DFT results

With r2SCAN+rVV10, we obtain for Cs5TlCl6 (C2/m) a per-axis rms displacement of Cs atoms from equilibrium at 298 K of 0.194 Å, a per-axis rms displacement of Tl atoms from equilibrium at 298 K of 0.196 Å and a per-axis rms displacement of Cl atoms from equilibrium at 298 K of 0.206 Å.
With DFT-r2SCAN, we obtain for GaRhSc (Pnma, #62) an imaginary part of the dielectric constant due to interband transitions at 0.5 eV of 44, an imaginary part of the dielectric constant due to interband transitions at 0.75 eV of 38, an imaginary part of the dielectric constant due to interband transitions at 1 eV of 27, an imaginary part of the dielectric constant due to interband transitions at 1.25 eV of 25, an imaginary part of the dielectric constant due to interband transitions at 1.5 eV of 25 and an imaginary part of the dielectric constant due to interband transitions at 2 eV of 18.
With r2SCAN, against HSE06's band edges, we obtain for Ba_Tm in Tm2S3 (P21/m, #11) (remark: 4f levels left out) an acceptor ionisation energy (EA − EV) of 0.21 eV and a deepest defect transition level, from the nearer of the VBM and CBM of 0.21 eV.
With DFT-r2SCAN, we obtain for GaBe2LiTe4 (I-42m, #121) a G of 26 GPa and a tensile modulus of 65 GPa.
Calculations on SnIrYb (P-62m, #189) with DFT-r2SCAN (remark: metallic, and in good metals electrons carry most of the heat) yield a Pugh's ductility index (B/G) of 3.09, a compressional wave velocity of 3.60 km/s, a shear wave velocity of 1.71 km/s, a Debye sound velocity vD of 1.93 km/s, a Debye temp. of 208 K and a minimum phonon thermal conductivity of 0.52 W/(m·K).
Calculations on ThBC (P4122, #91) with DFT-r2SCAN yield a volume of 15.2 Å^3/atom.
Calculations on CrInF3 (C2/m, #12) with r2SCAN+U+rVV10 yield a convex hull distance ΔE_hull of 174 meV atom⁻¹ and a density ρ of 4.85 g/cm3.
Calculations on Cs4O12Cl (Im-3, #204) with DFT-HSE06 yield a computed minimum vertical gap between the valence and conduction bands of 1.30 eV.